Simulation summary

With r2SCAN meta-GGA, we obtain for SrLiAsO₄ (P31c, no. 159) a volume of the unit cell (Z = 6) of 570.8 Å³.
With r2SCAN+D3(BJ), we obtain for NbTaPdS₄Se₂ (Cm, no. 8) a volume of the unit cell (18 atoms) of 363.0 Å³.
Calculations on Na(ClO2)F2 (Cmcm) with r2SCAN meta-GGA yield a volume of the unit cell (Z = 4) of 361.7 Å³ and a volume per atom of 15.07 Å³.
With PET-OMat-S+D3(BJ) (machine-learned potential), we obtain for GaBP2 (P3m1) a volume of the unit cell of 124.0 Å³, a number of atoms in the cell of 8 and a volume per atom of 15.50 Å³.
With r2SCAN+rVV10, we obtain for 1T-Nb₂CS₂ a volume of the unit cell of 80.45 Å³ and a number of formula units Z of 1.
Calculations on lanthanum tungsten nitride (Ima2, no. 46) with r2SCAN meta-GGA yield a volume of the unit cell of 259.2 Å³ and a number of formula units Z of 4.
With MACE-MPA-0 (machine-learned potential), we obtain for germanium monosulfide (R3m, no. 160) a volume of the unit cell (hexagonal axes) of 126.0 Å³ and a number of formula units Z of 3.
With optB88-vdW, we obtain for ZrHfGe₂O₈ (Pmmm, no. 47) a volume of the unit cell (12 atoms) of 137.1 Å³ and a volume per atom of 11.43 Å³.
With r2SCAN meta-GGA, we obtain for Mg₅Se₂Te₃ (R3m, no. 160) a volume of the unit cell (hexagonal axes) of 919.6 Å³ and a number of formula units Z of 3.
Calculations on MgPd2Ga (P4/mmm) with SCAN yield a volume of the unit cell (Z = 1) of 58.63 Å³.
Calculations on Li2Pd3SN8 (R-3m) with PET-MAD-S 1.6 (machine-learned potential) yield a volume of the unit cell (hexagonal axes) of 441.6 Å³ and a number of formula units Z of 3.
With HSE06 hybrid DFT, we obtain for La2Zr2BiSb (Fmm2) a volume of the unit cell (24 atoms) of 685.7 Å³.